{"compound": "hafnon (hafnium orthosilicate)", "system": "Al interstitial defect", "method": "r²SCAN with HSE06 band edges", "transition level below conduction band (+3/+1) [eV]": 2.40}
{"compound": "Pd3La2Si3", "space_group": "#59", "method": "r2SCAN meta-GGA", "remark": "metallic, and in good metals electrons carry most of the heat", "bulk over shear modulus": 2.61, "longitudinal sound speed [km/s]": 4.92, "transverse sound speed [km/s]": 2.48, "mean sound speed [km/s]": 2.78, "Debye temperature [K]": 306, "minimum lattice thermal conductivity [W/(m K)]": 0.75}
{"compound": "chalcopyrite SnMgAs2", "space_group": "#122", "system": "holes", "method": "r²SCAN+SOC", "remark": "The undoped crystal's own electrons and holes change the coefficient by 10 μV/K or more up to 10¹⁸ per cm³ at 900 K, and the second set's often at heavier doping and lower temperature too. Those values hang on the gap, and on giving electrons and holes the same relaxation time. r2SCAN usually makes a gap too narrow. HSE06 gives these bands a gap of 1.25 eV", "highest power factor over relaxation time (with a coefficient of at least 100 microvolt per K, 300 K) [×10¹⁰ W/(m K² s)]": 7.9, "highest power factor over relaxation time (with a coefficient of at least 100 microvolt per K, 600 K) [×10¹⁰ W/(m K² s)]": 30}
{"compound": "BiYTe3", "space_group": "#11", "method": "r²SCAN+rVV10", "energy above hull [meV/atom]": 32, "cohesive energy [eV/atom]": 3.82, "density [g/cm³]": 6.29, "formation energy with spin-orbit coupling [eV/atom]": -0.897, "measured": "BiYTe3 (Bi2Te2S type, R-3m): density = 6.78 g/cm³ (directly measured density)"}